r²SCAN predicts that YbB12 (Fm-3m) has an Yb-projected spin moment magnitude from a calculation with spin-orbit coupling of 0.14 Bohr magnetons.

r²SCAN predicts that Rb2UOs3O12 (C2) has an Os-projected spin moment magnitude from a calculation with spin-orbit coupling of 0.61 Bohr magnetons.

r²SCAN predicts that RhPd$_{5}$Pt$_{6}$ (Immm, #71) has a Rh-projected spin moment magnitude from a calculation with spin-orbit coupling of 0.84 Bohr magnetons, a Pt-projected spin moment magnitude from a calculation with spin-orbit coupling of 0.20 Bohr magnetons and a total m$_{s}$ (with SOC) of 2.87 μB per formula unit.